Computed values

Task: estimate the DFT-r2SCAN result for La3Mg2Si4B6 in Amm2.
Answer: magnetic moment 0.00 μB per formula unit

Task: estimate the DFT-r2SCAN result for Mg2CeSi2 in P4/mmm (remark: other calculations of this phase find no net moment).
Answer: magnetic moment 0.95 μB per formula unit

Task: estimate the rVV10 result for MnV₂S₆ in C2/m, no. 12.
Answer: magnetic moment 0.85 μB per formula unit

Task: estimate the DFT-HSE06 result for CsCrTe₂ in R3̄m, no. 166 (remark: other calculations of this phase find no net moment).
Answer: magnetic moment 3.0 μB per formula unit

Q: What does r2SCAN+U give for Co2CrOsO6 in R-3?
A: The magnetic moment is 6.0 μB per formula unit.

Task: estimate the DFT-PBEsol result for TiCrN₂ in P4/mmm, no. 123 (remark: other calculations of this phase find no net moment).
Answer: magnetic moment 2.41 μB per formula unit

Task: estimate the DFT-PBEsol result for CdCl2-type cobaltous chloride (remark: other calculations of this phase find no net moment).
Answer: magnetic moment 3.0 μB per formula unit

Q: What does PBE+U give for chromic arsenate in P4̄2₁m, no. 113?
A: The magnetic moment is 0.00 μB per formula unit.

Task: estimate the DFT-r2SCAN result for Sm₂SbN in P4/nmm, no. 129 (remark: 4f moments left out).
Answer: magnetic moment 0.00 μB per formula unit

Task: estimate the DFT-PBE result for La₅Si₃ in I4/mcm, no. 140.
Answer: magnetic moment 0.00 μB per formula unit

Task: estimate the r2SCAN+rVV10 result for Pb₂AsI in R3̄m, no. 166.
Answer: magnetic moment 0.00 μB per formula unit

Q: What does DFT-r2SCAN give for MnPtBeGa in I4̄m2, no. 119?
A: The magnetic moment is 0.00 μB per formula unit.